PBEsol run on Mg2CoZn2Cu (space group C2/m) finished: unit cell volume (Z = 2) = 171.1 Å³
PET-OMAD-S (machine-learned potential) run on CsPbBrCl2 perovskite (space group P4/mmm) finished: unit cell volume (Z = 1) = 185.5 Å³
r2SCAN run on Sc12Pd6Bi (space group Im-3) finished: unit cell volume = 811.3 Å³, number of atoms in the cell = 38
r2SCAN run on LuPd3Au (space group P1) finished: unit cell volume = 85.04 Å³, number of atoms in the cell = 5
PET-MAD-S 1.6 (machine-learned potential) run on Mg8Pt4Pd2ZnCu (space group P2/m) finished: unit cell volume = 250.0 Å³, number of formula units Z = 1, volume per atom = 15.63 Å³
HSE06 run on CaMg2NiSe4 (space group Fmmm) finished: unit cell volume (32 atoms) = 673.9 Å³
PBEsol run on Li4OBr2 (space group I4/mmm) finished: unit cell volume (Z = 2) = 204.9 Å³, volume per atom = 14.64 Å³
PBEsol run on CuInAl3GaSe8 (space group R3m) finished: unit cell volume (hexagonal axes, 42 atoms) = 909.6 Å³